Q: What does HSE give for Si₂MoWO₁₀ in P-1, #2?
A: The highest zone-centre vibration of the computed cell is 1114 cm⁻¹.

Q: What does MACE-MPA-0 (machine-learned potential) give for Ag2HgGeO4 in Aem2?
A: The highest zone-centre vibration of the computed cell is 655.6 cm⁻¹ and the energy relative to the Fmm2 order is 5.883 meV/atom.

Q: What does MACE-MPA-0 (machine-learned potential) give for TaNi₂ in I4/mmm, #139?
A: The highest zone-centre vibration of the computed cell is 214.9 cm⁻¹.

Q: What does GGA-PBEsol give for Lu₂VBiO₈ in I-4, #82?
A: The highest zone-centre vibration of the computed cell is 772.7 cm⁻¹.

Q: What does MACE-MPA-0 (machine-learned potential) give for Tl₂InN₃O₆ in C2, #5?
A: The highest zone-centre vibration of the computed cell is 1282 cm⁻¹.

Q: What does MACE-MPA-0 (machine-learned potential) give for Ge₇Sb in R3m, #160?
A: The highest zone-centre vibration of the computed cell is 160.1 cm⁻¹.

Task: estimate the GGA-PBEsol result for Pb₄SnS₃TeSe in Imm2, #44.
Answer: highest zone-centre vibration of the computed cell 215.5 cm⁻¹

Q: What does PET-OMat-S (machine-learned potential) give for FeTe in P6₃/mmc, #194?
A: The highest zone-centre vibration of the computed cell is 193.0 cm⁻¹.